DFT results

Q: What does r2SCAN give for Al16 Co3 Sc4 (P4/mmm)?
A: The colour parameter L* is 79, the color coordinate a* is -1, the b* (CIELAB color) is 3 and the CIELAB chroma C* is 3.

Q: What does HSE06+D3(BJ) give for F2 N1 P1 (Cmc2<sub>1</sub>)?
A: The calculated largest energy gap near the Fermi level is 7.616 eV and the calculated highest occupied to lowest unoccupied eigenvalue gap is 7.616 eV.

Task: estimate the r2SCAN result for La2 O5 Sr1 Zn1 (I4/mcm).
Answer: elastic constant C<sub>11</sub> 184 GPa, elastic constant C<sub>12</sub> 76.8 GPa, elastic constant C<sub>13</sub> 74.6 GPa, elastic constant C<sub>33</sub> 194 GPa, elastic constant C<sub>44</sub> 40.7 GPa and elastic constant C<sub>66</sub> 58.5 GPa

Task: estimate the r²SCAN+rVV10 result for a-Al–Si–O–N (25.4 at.% Al, 16.9 at.% Si, 28.8 at.% O and 28.8 at.% N) (remark: a learned potential made the glass; this method failed its lab check; its conductivities tend to be low).
Answer: k<sub>AF</sub> (T = 100 K) 0.519 W m-1 K-1, k<sub>AF</sub> (T = 150 K) 0.829 W m-1 K-1, k<sub>AF</sub> (T = 200 K) 1.07 W m-1 K-1, k<sub>AF</sub> (T = 250 K) 1.24 W m-1 K-1, k<sub>AF</sub> (T = 400 K) 1.54 W m-1 K-1 and k<sub>AF</sub> (T = 500 K) 1.64 W m-1 K-1

Q: What does r²SCAN + spin-orbit coupling give for holes in As1 Mg1 P1 Si1 (Cc)?
A: The thermoelectric power at 300 K and a carrier density of 1e+18 cm⁻³ is 406 μV/K, the thermoelectric power at 300 K and a carrier density of 1e+19 cm⁻³ is 228 μV/K, the thermoelectric power at 300 K and a carrier density of 1e+20 cm⁻³ is 142 μV/K and the thermoelectric power at 300 K and a carrier density of 1e+21 cm⁻³ is 93 μV/K.

Q: What does r2SCAN give for Fe6 Ge6 Sr1 (P6/mmm)?
A: The cell volume per atom is 14.7 Å³ per atom.

Task: estimate the r2SCAN result for Co5RuAl6 (Cmmm) (remark: With all its spins parallel, the crystal lies 1.7 meV per spin above this order in r2SCAN, which is far less than in the model. So its spins don't follow the model, and none of these values can be relied on).
Answer: MFA critical temperature T<sub>c</sub> 118 K, paramagnetic Curie temperature θ<sub>p</sub> -65 K, bandwidth of the spin-wave dispersion 198 meV and fastest spin-wave speed 53 km s⁻¹

Q: What does r2SCAN give for Fe1 Ir1 Mn1 Ta1 (F-43m)?
A: The Ir 5d orbital occupancy per atom is 7.9 and the normalized first moment of the occupied Ir 5d projected density of states about E<sub>F</sub> is -3.77 eV.

Q: What does LDA give for MgCd (P4/mmm)?
A: The ΔE<sub>f</sub> is -0.13 eV atom⁻¹.
In the lab, MgCd (Pmma) shows a formation enthalpy of -16.7 kJ/mol (298 K).

Q: What does r2SCAN give for AmPO<sub>4</sub> monazite?
A: The m<sub>h</sub>* (13° from a) is 9.3 m0, the b-axis hole mass m<sub>h</sub>,b is 21 m0 and the hole effective mass at 13° from the normal to the ab plane is 22 m0.

Q: What does r2SCAN give for Nb6 O21 Sr7 (R-3)?
A: The calculated density is 5.54 g cm⁻³, the E<sub>compound</sub> − E<sub>competing</sub> phases is -2 meV per atom, the cohesive energy of the solid is 6.44 eV atom⁻¹ and the total density of states (TDOS) at E<sub>F</sub> is 0.12 per eV per atom.

Task: estimate the r2SCAN result for As1 Bi2 In1 O16 Ta4 (P1).
Answer: highest Gamma-point phonon wavenumber of the calculated cell 912.7 cm⁻¹ and alloy formation enthalpy from the P-1 parent compounds InBiTa<sub>2</sub>O<sub>8</sub> and BiAsTa<sub>2</sub>O<sub>8</sub> 9.428 meV per atom